First-principles data

PBEsol predicts that orthorhombic Ag$_{2}$Cd$_{2}$AsPO$_{8}$ (Amm2, #38) has a volume of the unit cell of 360.6 Å³, a number of formula units Z of 2 and a volume per atom of 12.88 Å³.